## fcc gold, -2.4% axial strain in the [110] direction
r²SCAN+D3(BJ) results
density of states within about 0.2 eV of the Fermi level: 0.265 states/eV per atom
mean Fermi velocity: 14.44 10⁵ m/s

## Zr6AgP2 [P-62m]
rMS-RPBEl results
density of states within about 0.2 eV of the Fermi level: 0.854 states/eV per atom

## FeGaSc4, (010) slab, slab thickness of about 12 Å, indexed in the ordered cell, Sc atoms nearest the surface replaced with Ti
HSE06 results
density of states within about 0.2 eV of the Fermi level: 0.611 states/eV per atom

## Al2C3V5 [R-3m, rhombohedral]
LDA results
density of states within about 0.2 eV of the Fermi level: 0.518 states/eV per atom

## C2Sc3 [R-3m, rhombohedral], under 10 GPa pressure
SCAN+rVV10 results
density of states within about 0.2 eV of the Fermi level: 0.388 states/eV per atom

## Hf2NbSe2Te4 [P3m1, trigonal]
rev-vdW-DF2 results
density of states within about 0.2 eV of the Fermi level: 0.413 states/eV per atom

## LaRuSiSn [P21/m, monoclinic], lattice fixed to that of LaRuGeSi
PBEsol results
density of states within about 0.2 eV of the Fermi level: 0.396 states/eV per atom
shear modulus (Hill average): 66.69 GPa
Young's modulus (Hill average): 176.7 GPa
Poisson's ratio (Hill average): 0.325
longitudinal speed of sound in a polycrystal: 5.554 km/s
transverse speed of sound in a polycrystal: 2.827 km/s

## OsOBr2 [Immm], on the lattice of OsOCl2
rVV10 results
density of states within about 0.2 eV of the Fermi level: 0.251 states/eV per atom
mean Fermi velocity: 7.251 10⁵ m/s

## rock-salt ytterbium arsenide
PBEsol results
remark: doubtful
density of states within about 0.2 eV of the Fermi level: 0.114 states/eV per atom

## NiAs-type ZrTe [P63/mmc]
MS2 results
density of states within about 0.2 eV of the Fermi level: 0.382 states/eV per atom

## Ag5Al [P4/mmm, tetragonal], -1.5% axial strain in the [100] direction
LDA results
density of states within about 0.2 eV of the Fermi level: 0.279 states/eV per atom
energy relative to the unstrained cell: 0.970 meV/atom
uniaxial stress, positive in tension: -1.722 GPa

## NiAu3 [P4/mmm]
r²SCAN results
density of states within about 0.2 eV of the Fermi level: 0.516 states/eV per atom
mean Fermi velocity: 5.664 10⁵ m/s

## A15 Nb3Si [Pm-3n], +3% biaxial strain in the (001) plane, other dimensions held
r²SCAN results
density of states within about 0.2 eV of the Fermi level: 1.261 states/eV per atom
energy relative to the unstrained cell: 35.78 meV/atom
mean in-plane stress, positive in tension: 10.94 GPa

## SnV [R-3m, rhombohedral]
WC results
density of states within about 0.2 eV of the Fermi level: 1.291 states/eV per atom
mean Fermi velocity: 2.823 10⁵ m/s

## MoTa2Zr [P4/mmm, tetragonal]
LDA results
density of states within about 0.2 eV of the Fermi level: 1.163 states/eV per atom
mean Fermi velocity: 4.246 10⁵ m/s

## CNTa2 [P3m1, trigonal], ε_biax = -3% in the (0001) plane
r²SCAN results
density of states within about 0.2 eV of the Fermi level: 0.520 states/eV per atom
mean Fermi velocity: 3.928 10⁵ m/s
mean in-plane stress, positive in tension: -10.16 GPa